Calculations on Be2CuAlS4 [I-42m, tetragonal] with DFT (r2SCAN) yield a calculated smallest direct gap of 2.740 eV. With r2SCAN+rVV10, we obtain for Ca5GeSb2 [Pnma] an energy above the ground-state hull of 0.0 meV per atom, a cohesive energy of 3.65 eV per atom, a crystallographic density Dx of 3.58 g/cm3 and an E_form (SOC) of -1.063 eV per atom. Calculations on the point defect V_O in wolframite-type MgMoO4 (site 4g at 0.28 0.39 0.06) with DD-RSH-CAM (remark: further charges may be stable) yield a (1+/2+) charge transition level above the VBM of 3.40 eV, a (1+/2+) charge transition level below the CBM of 1.65 eV, a (0/1+) charge transition level above the VBM of 4.67 eV and a (0/1+) charge transition level below the CBM of 0.38 eV. With hybrid DFT (HSE06), we obtain for AgBS2 [Ima2, orthorhombic] a calculated minimum direct band gap of 2.08 eV and a calculated band gap with SOC of 2.04 eV. With r2SCAN+U shifted to the HSE06 gap, we obtain for NiFe2O4 [P4122] a direct absorption edge (α = 1 μm⁻¹) of 3.55 eV, a calculated absorption threshold measured from the band-gap energy of 0.54 eV, a direct absorption edge (α = 10 μm⁻¹) of 3.91 eV, a direct absorption coefficient at 589 nm of 0.00 per μm and an ideal solar conversion efficiency of a 0.5 micron thick PV cell without phonon-assisted absorption of 0.9 %. Calculations on a neutral P vacancy (site 3 of 4) in InAl3P4 [R3m] (32-atom cell) with r2SCAN+D3(BJ)-ATM (remark: doubtful: the moment doesn't fit the electron count, so bands are partly filled on this k-mesh) yield a cell spin magnetic moment of 0.778 Bohr magnetons and a highest spin magnetic moment among all atomic sites of 0.073 Bohr magnetons. With DFT (r2SCAN), we obtain for Ca2BiH [P4/nmm, tetragonal] an in-plane (ab) hole effective mass of 0.87 m_e and an effective mass of holes in the c direction of 0.18 m_e. With DFT (r2SCAN), we obtain for W2RuB2 [P4/mnc, tetragonal] an imaginary part of the interband dielectric function at 0.5 eV of 78, an imaginary part of the interband dielectric function at 0.75 eV of 53, an imaginary part of the interband dielectric function at 1 eV of 60, an imaginary part of the interband dielectric function at 1.25 eV of 60, an imaginary part of the interband dielectric function at 1.5 eV of 51 and an imaginary part of the interband dielectric function at 2 eV of 36.